DFT results

[r²SCAN] LiFe₂Co₃O₈ [R3m]: magnetic moment per formula unit = 0.00 μB
[r²SCAN] LuNiSn4 [Cmcm]: magnetic moment per formula unit = 0.00 μB
[r²SCAN] CsIr₄B₄ [P4₂/n]: magnetic moment per formula unit = 0.00 μB
[WC] Mn₆CoAl [P4/mmm] (remark: doubtful; another spin order may be lower): magnetic moment per formula unit = 6.25 μB
[r²SCAN] Mn₁₄FeCo [P4/mmm]: magnetic moment per formula unit = 9.83 μB
[r²SCAN] Ca2Gd2O5 [P63/mmc]: magnetic moment per formula unit = 0.00 μB
[r2SCAN+rVV10] Y2Zn2Se5 [I-4m2]: magnetic moment per formula unit = 0.00 μB
[r2SCAN+rVV10] Sr2AgPI2 [P-3m1]: magnetic moment per formula unit = 0.00 μB
[r2SCAN+rVV10] Ge₂TeS [P2₁/m]: magnetic moment per formula unit = 0.00 μB
[r²SCAN] Rh4Si5 [P21/m]: magnetic moment per formula unit = 0.00 μB
[r²SCAN] Ca₃Al₂P₄ [C2/c]: magnetic moment per formula unit = 0.00 μB
[r2SCAN+rVV10] Cs2NiTe3 [Cmcm]: magnetic moment per formula unit = 0.00 μB
[r²SCAN] MnPt₅As [P4/mmm]: magnetic moment per formula unit = 4.74 μB
[r²SCAN] MnTi₂O₆ [Cmmm]: magnetic moment per formula unit = 0.00 μB
[r²SCAN] CaTi₃Bi₄ [Fmmm]: magnetic moment per formula unit = 0.00 μB
[r²SCAN] YMnSn₂ [C2/m]: magnetic moment per formula unit = 0.00 μB
[r2SCAN+rVV10] Tl₃Bi₂I₉ [P3̄m1]: magnetic moment per formula unit = 0.00 μB
[r²SCAN] La₃Au₉In₂ [Immm]: magnetic moment per formula unit = 0.00 μB
[r²SCAN] BaY₂PtO₅ [P4/mbm]: magnetic moment per formula unit = 0.00 μB
[GGA-PBE] Sc₂Ni₃Si [P6₃/mmc]: magnetic moment per formula unit = 0.00 μB
[HSE06] MnNiO2 [Cmmm] (remark: doubtful; another spin order may be lower): magnetic moment per formula unit = 5.0 μB
[GGA-PBE] MnRuSn4 [I422] (remark: other calculations of this phase find no net moment): magnetic moment per formula unit = 2.95 μB
[HSEsol] Fe₃Co₄Mn₃ [P3m1] (remark: another spin order may be lower): magnetic moment per formula unit = 28.21 μB
[r²SCAN] PdCd₆ [Cmcm]: magnetic moment per formula unit = 0.00 μB